{"compound": "intermetallic Ti₅VFe₄(105)", "space_group": "P4/mmm, tetragonal", "method": "r2SCAN meta-GGA", "surface energy σ [J/m²]": 2.52}